{"formula": "HfPd", "sg": "P4/nmm", "case": "-3% biaxial strain in the (110) plane", "xc": "v2-sregTM", "density of states within about 0.2 eV of the Fermi level [states/eV per atom]": 0.773, "mean Fermi velocity [10⁵ m/s]": 3.001}
{"formula": "WVGe2Si2", "sg": "Cm", "xc": "HSE06 hybrid DFT", "density of states within about 0.2 eV of the Fermi level [states/eV per atom]": 0.277}
{"formula": "Cd2PdCuP2", "sg": "P-6m2", "xc": "HSE06 hybrid DFT", "density of states within about 0.2 eV of the Fermi level [states/eV per atom]": 0.325}
{"formula": "Y2ScAl6", "sg": "P6/mmm", "xc": "HSE06 hybrid DFT", "density of states within about 0.2 eV of the Fermi level [states/eV per atom]": 0.306}
{"formula": "TiTaNbIr", "sg": "F-43m", "xc": "MS1", "density of states within about 0.2 eV of the Fermi level [states/eV per atom]": 0.749, "mean Fermi velocity [10⁵ m/s]": 3.711}
{"formula": "MoZn2Al", "sg": "P4/mmm", "case": "+1.5% shear strain between [100] and [001]", "xc": "HISS", "density of states within about 0.2 eV of the Fermi level [states/eV per atom]": 0.329, "mean Fermi velocity [10⁵ m/s]": 6.049, "energy relative to the unstrained cell [meV/atom]": 1.235, "shear stress [GPa]": 1.857}
{"formula": "orthorhombic tungsten monophosphide", "case": "+2% biaxial strain in the (010) plane, other dimensions held", "xc": "GGA-PBEsol", "density of states within about 0.2 eV of the Fermi level [states/eV per atom]": 0.466, "energy relative to the unstrained cell [meV/atom]": 21.81, "mean in-plane stress, positive in tension [GPa]": 11.47}
{"formula": "Nb3CoNi2Si3", "sg": "P3m1", "case": "on the lattice of Hf3CoNi2Si3", "xc": "r2SCAN meta-GGA", "remark": "doubtful: the average over energy may be far from the value at the Fermi level itself, and can even change the other way", "density of states within about 0.2 eV of the Fermi level [states/eV per atom]": 0.456}
{"formula": "ScPdGa", "sg": "P-6m2", "case": "(11-20) slab, 6.5 Å film", "xc": "HSEsol", "density of states within about 0.2 eV of the Fermi level [states/eV per atom]": 0.688}
{"formula": "L12 PdCu3", "sg": "Pm-3m", "case": "at 3 GPa", "xc": "GGA-PBEsol", "density of states within about 0.2 eV of the Fermi level [states/eV per atom]": 0.379, "mean Fermi velocity [10⁵ m/s]": 6.971}
{"formula": "ScTiPd6", "sg": "P4/mmm", "case": "-1% biaxial strain in the (001) plane", "xc": "TPSS", "remark": "doubtful", "density of states within about 0.2 eV of the Fermi level [states/eV per atom]": 0.502}
{"formula": "Ti4AlC2Te", "sg": "P-6m2", "xc": "r2SCAN+rVV10", "density of states within about 0.2 eV of the Fermi level [states/eV per atom]": 0.301}
{"formula": "RhNiCu2", "sg": "Pmm2", "xc": "DFT-LDA", "density of states within about 0.2 eV of the Fermi level [states/eV per atom]": 1.300, "mean Fermi velocity [10⁵ m/s]": 2.138, "largest spin moment on one atom [μB]": 0.000}
{"formula": "CaCu4Zn2", "sg": "I4/mmm", "case": "on the lattice of CaAg4Zn2", "xc": "N12", "density of states within about 0.2 eV of the Fermi level [states/eV per atom]": 0.359}
{"formula": "Ni2AgIn2", "sg": "P-3m1", "case": "(11-20) slab, 8.6 Å film", "xc": "HISS", "remark": "doubtful", "density of states within about 0.2 eV of the Fermi level [states/eV per atom]": 0.415}
{"formula": "VPd2Au", "sg": "P4/mmm", "case": "-1.5% uniaxial strain along [100]", "xc": "r2SCAN meta-GGA", "density of states within about 0.2 eV of the Fermi level [states/eV per atom]": 0.827, "mean Fermi velocity [10⁵ m/s]": 4.382, "uniaxial stress, positive in tension [GPa]": -3.840}
{"formula": "WPt3Zn2", "sg": "P4/mmm", "xc": "HSE06 hybrid DFT", "density of states within about 0.2 eV of the Fermi level [states/eV per atom]": 0.344, "shear modulus (Hill average) [GPa]": 95.20, "Young's modulus (Hill average) [GPa]": 247.6, "elastic constant C11 [GPa]": 409.4, "elastic constant C12 [GPa]": 52.80, "elastic constant C13 [GPa]": 161.2}
{"formula": "Sb4AlNAs4", "sg": "I-4", "xc": "AM05", "density of states within about 0.2 eV of the Fermi level [states/eV per atom]": 0.194}
{"formula": "NiAgIr3", "sg": "Cm", "xc": "OFR2", "density of states within about 0.2 eV of the Fermi level [states/eV per atom]": 1.241}
{"formula": "Rb2CrBr4", "sg": "I4/mmm", "case": "on the lattice of Rb2CrCl4", "xc": "r2SCAN+rVV10", "density of states within about 0.2 eV of the Fermi level [states/eV per atom]": 0.126, "spin polarisation near the Fermi level [%]": 100, "largest spin moment on one atom [μB]": 3.647}
{"formula": "nickel disulphide", "sg": "R-3m", "xc": "rVV10", "density of states within about 0.2 eV of the Fermi level [states/eV per atom]": 0.518, "mean Fermi velocity [10⁵ m/s]": 3.183}
{"formula": "Zr2GaP", "sg": "Cmcm", "xc": "HSE06 hybrid DFT", "density of states within about 0.2 eV of the Fermi level [states/eV per atom]": 0.322}
{"formula": "AgTlSe2", "sg": "R-3m", "xc": "GGA-PBEsol", "density of states within about 0.2 eV of the Fermi level [states/eV per atom]": 0.639, "mean Fermi velocity [10⁵ m/s]": 5.580}
{"formula": "RuNi4", "sg": "Immm", "case": "(001) surface, 6.2 Å film", "xc": "r2SCAN meta-GGA", "density of states within about 0.2 eV of the Fermi level [states/eV per atom]": 1.109}